Computed values

Nb-Ni-Al compound NbNiAl2 (I4/mmm, tetragonal) by DFT (PBEsol) → cell volume (8 atoms) 113.7 Å³
Cu-Al compound CuAl2 (Cmcm, orthorhombic) by BEEF-vdW → cell volume (12 atoms) 177.4 Å³
Cd2SnS3 (P-3m1) by DFT (PBEsol) → unit cell volume 126.3 Å³, number of formula units Z 1, volume per atom 21.05 Å³
BaSr2CaO4 (P4/mmm) by DFT-LDA → volume of the conventional unit cell 134.7 Å³, number of atoms in the cell 8
Cd4Mg2SSe4Te (C2/m, monoclinic) by SevenNet-l3i5 (machine-learned potential) → volume of the unit cell 558.8 Å³, number of atoms in the cell 24
Ag-Cu-Pt compound AgCu3Pt2 (P3m1, trigonal) by DFT (r2SCAN) → unit-cell volume (Z = 1) 83.15 Å³
Al2As3BiGa2 (Cm, monoclinic) by DFT (PBEsol) → conventional cell volume (Z = 2) 398.7 Å³
rubidium arsenide (RbAs) (P2_12_12_1, orthorhombic) by DFT (r2SCAN) → cell volume 559.4 Å³, number of atoms in the cell 16
Al4As2NP (I-42m, tetragonal) by DFT (r2SCAN) → unit cell volume 293.5 Å³, number of atoms in the cell 16, volume per atom 18.35 Å³
Cd2STe (P3m1, trigonal) by SevenNet-0 (machine-learned potential) → unit cell volume 124.5 Å³, number of formula units Z 1
SbAs3Ta4O16 (P2) by DFT (PBE) → cell volume V 332.4 Å³, number of formula units Z 1, volume per atom 13.85 Å³
strontium copper cobalt fluoride (SrCuCoF7) (C2/c, monoclinic) by r2SCAN+U → unit-cell volume 553.2 Å³, number of formula units Z 4, volume per atom 13.83 Å³
strontium gallium aluminum selenide (SrGaAlSe4) (P4/nbm, tetragonal) by DFT (PBEsol) → unit cell volume (14 atoms) 363.5 Å³
potassium gold iodide (K2AuI) (Fm-3m, cubic) by r2SCAN+rVV10 → unit cell volume (Z = 4) 540.2 Å³
lithium bismuth sulfide (LiBiS2) (R-3m, rhombohedral) by r2SCAN+rVV10 → volume of the conventional unit cell (hexagonal axes, Z = 3) 254.2 Å³
Ti-Mo-Pt compound TiMoPt2 (P2_1/m, monoclinic) by DFT (r2SCAN) → cell volume V (8 atoms) 122.7 Å³
Bi4SSeTe4 (P2/m, monoclinic) by HSE06+D3(BJ) → unit cell volume 300.5 Å³, number of formula units Z 1
Al4AsSb3 (Cmmm, orthorhombic) by PET-OMat-S (machine-learned potential) → unit cell volume 343.1 Å³, number of formula units Z 2
Sc2GaGe (Amm2) by DFT (r2SCAN) → conventional cell volume (8 atoms) 155.5 Å³, volume per atom 19.44 Å³
molybdenum zirconium nitride (MoZrN2) (P-6m2, hexagonal) by DFT (PBEsol) → conventional cell volume (4 atoms) 43.16 Å³
chalcopyrite MgP2Si by r2SCAN+rVV10 → unit cell volume 330.7 Å³, number of formula units Z 4
C2MoSc2Se (P-3m1, trigonal) by DFT (r2SCAN) → conventional cell volume 82.14 Å³, number of formula units Z 1, volume per atom 13.69 Å³
ZrS2 (R-3m) by r2SCAN+rVV10 → unit cell volume (hexagonal axes) 210.4 Å³, number of atoms in the cell 9, volume per atom 23.38 Å³
Ag-Al-Pb compound Ag6AlPb (Pmm2, orthorhombic) by MACE-MPA-0 (machine-learned potential) → cell volume 151.9 Å³, number of atoms in the cell 8, volume per atom 18.99 Å³
Ru by DFT (PBE) → unit-cell volume 27.59 Å³, number of atoms in the cell 2
Mn-Co-Ga compound Mn3Co3Ga2 (R-3m, rhombohedral) by DFT (PBE) (remark: doubtful) → unit cell volume (hexagonal axes, Z = 3) 293.2 Å³, volume per atom 12.22 Å³
L12 Ag3Au (Pm-3m, cubic) by MACE-MPA-0 (machine-learned potential) → conventional cell volume 71.85 Å³, number of atoms in the cell 4
Br3H2INp2 (P3m1, trigonal) by r2SCAN+rVV10 → unit cell volume 198.9 Å³, number of formula units Z 1
LuRu2GeC (Cmcm) by PET-OMat-S (machine-learned potential) → volume of the unit cell (20 atoms) 307.9 Å³, volume per atom 15.40 Å³
magnesium lutetium nitride (MgLu2N) (P6_3/mmc, hexagonal) by DFT (PBEsol) → volume of the conventional unit cell (Z = 2) 156.7 Å³
V-Ir-Rh compound VIr2Rh (P4/mmm, tetragonal) by PET-OMAD-S (machine-learned potential) → unit cell volume 54.03 Å³, number of formula units Z 1
Au3Ga4Mg2Sr2Zn (Cm, monoclinic) by DFT (r2SCAN) → unit-cell volume (Z = 2) 508.7 Å³, volume per atom 21.20 Å³